With r2SCAN+U+rVV10, we obtain for monoclinic FeF4 (iron fluoride) (P2_1/c) a cell volume (10 atoms) of 118.2 Å³. With r2SCAN+rVV10, we obtain for rhombohedral BiIO (R-3m) a cell volume V (hexagonal axes, Z = 6) of 457.4 Å³. Calculations on orthorhombic Cs3Mn2Fe4As6 (cesium manganese iron arsenide) (Immm) with PBE yield a conventional cell volume (30 atoms) of 732.9 Å³ and a volume per atom of 24.43 Å³. Calculations on monoclinic K7Ba5Cu7O12 (potassium barium copper oxide) (Cm) with r2SCAN+U yield a volume of the unit cell of 1218 Å³, a number of atoms in the cell of 62 and a volume per atom of 19.64 Å³.